Computed values

| formula | symmetry | theory | result |
|---|---|---|---|
| RuCr2Se4 | P-1, #2 | r2SCAN meta-GGA | elastic constant C11 106 GPa; elastic constant C12 -3.9 GPa; elastic constant C13 12.6 GPa; elastic constant C22 105 GPa; elastic constant C23 11.3 GPa; elastic constant C33 104 GPa |
| Ta2CuF12 | P-1, #2 | r²SCAN+rVV10 | elastic constant C24 4.5 GPa; elastic constant C25 1.0 GPa; elastic constant C26 7.2 GPa; elastic constant C34 0.3 GPa; elastic constant C35 1.0 GPa; elastic constant C36 -1.6 GPa |
| strontium metaphosphate (SrP2O6) | P21/c, #14 | r2SCAN meta-GGA | elastic constant C44 36.0 GPa; elastic constant C55 19.6 GPa; elastic constant C66 22.6 GPa; elastic constant C15 -1.2 GPa; elastic constant C25 -2.1 GPa; elastic constant C35 0.7 GPa |
| ScAg3Y2Te6 | C2/m, #12 | r²SCAN+rVV10 | elastic constant C44 13.5 GPa; elastic constant C55 22.2 GPa; elastic constant C66 15.0 GPa; elastic constant C15 3.2 GPa; elastic constant C25 -1.1 GPa; elastic constant C35 2.3 GPa |
| tetrabasic lead sulfate (Pb5O4(SO4)) | - | r2SCAN meta-GGA | elastic constant C11 79.8 GPa; elastic constant C12 12.1 GPa; elastic constant C13 25.2 GPa; elastic constant C22 40.9 GPa; elastic constant C23 16.2 GPa; elastic constant C33 45.9 GPa |
| Sr2YFeO5 | Cmc21 | r²SCAN+U | elastic constant C11 237 GPa; elastic constant C12 73.2 GPa; elastic constant C13 57.8 GPa; elastic constant C22 195 GPa; elastic constant C23 54.5 GPa; elastic constant C33 120 GPa |
| Al3Mn2V | P4mm, #99 | r2SCAN meta-GGA | elastic constant C11 135 GPa; elastic constant C12 77.3 GPa; elastic constant C13 65.6 GPa; elastic constant C33 182 GPa; elastic constant C44 112 GPa; elastic constant C66 95.9 GPa |
| Pd4Sr7O15 | Pc, #7 | r2SCAN meta-GGA | elastic constant C44 42.3 GPa; elastic constant C55 51.9 GPa; elastic constant C66 53.5 GPa; elastic constant C15 -13.4 GPa; elastic constant C25 2.9 GPa; elastic constant C35 -21.8 GPa |
| Ca4Te2SeS | P2/m, #10 | r²SCAN+rVV10 | elastic constant C44 40.1 GPa; elastic constant C55 40.2 GPa; elastic constant C66 32.3 GPa; elastic constant C15 -8.9 GPa; elastic constant C25 8.9 GPa; elastic constant C35 0.0 GPa |
| V2FeCuO7 | C2, #5 | r²SCAN+U | elastic constant C44 50.5 GPa; elastic constant C55 55.2 GPa; elastic constant C66 38.1 GPa; elastic constant C15 6.7 GPa; elastic constant C25 12.9 GPa; elastic constant C35 15.2 GPa |
| Tl2SiSe3 | P-1, #2 | r²SCAN+rVV10 | elastic constant C24 -2.2 GPa; elastic constant C25 -1.8 GPa; elastic constant C26 -8.6 GPa; elastic constant C34 5.4 GPa; elastic constant C35 2.4 GPa; elastic constant C36 3.5 GPa |
| Zn2PtIrCo2Ti2 | P-4m2, #115 | r2SCAN meta-GGA | elastic constant C11 315 GPa; elastic constant C12 89.9 GPa; elastic constant C13 169 GPa; elastic constant C33 235 GPa; elastic constant C44 117 GPa; elastic constant C66 36.2 GPa |
| C10H12CoNO7P | P-1 | r²SCAN+rVV10 | elastic constant C11 49.2 GPa; elastic constant C12 29.6 GPa; elastic constant C13 17.4 GPa; elastic constant C22 74.7 GPa; elastic constant C23 21.6 GPa; elastic constant C33 42.6 GPa |
| GaNiLa2Si2 | Imm2, #44 | r2SCAN meta-GGA | elastic constant C44 57.6 GPa; elastic constant C55 37.8 GPa; elastic constant C66 56.6 GPa |
| Au2CoSc3 | P4/mmm, #123 | r2SCAN meta-GGA | elastic constant C11 158 GPa; elastic constant C12 73.9 GPa; elastic constant C13 92.5 GPa; elastic constant C33 164 GPa; elastic constant C44 55.3 GPa; elastic constant C66 49.8 GPa |
| SrCaZnSn | F-43m | r2SCAN meta-GGA | elastic constant C11 68.4 GPa; elastic constant C12 18.4 GPa; elastic constant C44 28.9 GPa |
| YSiF7 | P21 | r2SCAN meta-GGA | elastic constant C44 41.3 GPa; elastic constant C55 41.3 GPa; elastic constant C66 88.8 GPa; elastic constant C15 11.5 GPa; elastic constant C25 15.7 GPa; elastic constant C35 -5.5 GPa |
| Fe2NbV3(PO4)6 | P1 | r²SCAN+U | elastic constant C44 59.5 GPa; elastic constant C55 53.4 GPa; elastic constant C66 51.5 GPa; elastic constant C14 -6.0 GPa; elastic constant C15 -9.6 GPa; elastic constant C16 -6.3 GPa |
| InZnNb6 | Cmmm, #65 | r2SCAN meta-GGA | elastic constant C11 210 GPa; elastic constant C12 140 GPa; elastic constant C13 146 GPa; elastic constant C22 221 GPa; elastic constant C23 130 GPa; elastic constant C33 215 GPa |
| Cu4PdY | F-43m, #216 | r2SCAN meta-GGA | elastic constant C11 197 GPa; elastic constant C12 99.6 GPa; elastic constant C44 44.3 GPa |
| Be3Nb | R-3m, #166 | r2SCAN meta-GGA | elastic constant C11 325 GPa; elastic constant C12 68.3 GPa; elastic constant C13 79.7 GPa; elastic constant C33 321 GPa; elastic constant C44 153 GPa; elastic constant C14 -3.9 GPa |
| C14H17ClN2 | P-1, #2 | r²SCAN+rVV10 | elastic constant C45 -0.3 GPa; elastic constant C46 -0.4 GPa; elastic constant C56 0.2 GPa |
| TaSnSe4 | C2/m, #12 | r²SCAN+rVV10 | elastic constant C46 -14.8 GPa |
| calcium dialuminate (CaAl4O7) | C2/c, #15 | r2SCAN meta-GGA | elastic constant C11 188 GPa; elastic constant C12 80.3 GPa; elastic constant C13 88.6 GPa; elastic constant C22 212 GPa; elastic constant C23 78.9 GPa; elastic constant C33 215 GPa |